crystal, space group, functional, remark, magnetic moment per formula unit [μB]
Sr2DyMoO6, "P2_1/c, #14", DFT-HSE06, 4f moments left out; the magnetic order is undecided, 1.0
Tl2MoSiF6, "Fm-3m, #225", r2SCAN+U, -, 0.00
PtAlGe, "F-43m, #216", DFT-PBEsol, -, 0.00
Nd4Zn12PbSnGe4, "Pmm2, #25", DFT-r2SCAN, 4f moments left out, 0.00
Hf3Se2S, "P4/mmm, #123", DFT-r2SCAN, -, 1.03
ζ-Mn2N, "Pbcn, #60", DFT-r2SCAN, -, 0.00
Cr2TiSe4, C2/m, DFT-r2SCAN, -, 8.00
Rb2HgF6, "Fm-3m, #225", DFT-r2SCAN, -, 0.00